DFT results

| Compound | Symmetry | System | Theory | Result |
|---|---|---|---|---|
| Cu3NbO4 | I-42m | - | HSE06+SOC | Seebeck coefficient S (undoped, DOS scattering, 900 K) -724 uV/K |
| BaMg5Sb4 (barium magnesium antimonide) | P-3m1 | - | HSE06 | calculated Eg (direct) 1.71 eV; calculated E_gap with SO coupling 0.64 eV; calculated minimum direct band gap with spin-orbit coupling 1.54 eV |
| Fe-Co-Ni compound FeCo4Ni4 | I4/mmm | - | r²SCAN | plasma energy 6.23 eV; Fermi velocity vF (rms) 4.07 ×10⁵ m/s; λ × ρ0 7.98 ×10⁻¹⁶ Ω m²; minimum plasma frequency 5.98 eV; maximum plasma energy ħω_p 6.35 eV; product of resistivity and electron mean free path along the most favourable axis 7.74 ×10⁻¹⁶ Ω m² |
| Cu2CdSnTe2S2 | Fmm2 | N on Te's site | r²SCAN+rVV10 with HSE06 band edges | trap level Et − Ev (0/-) 0.03 eV; trap depth Ec − Et (0/-) 0.53 eV |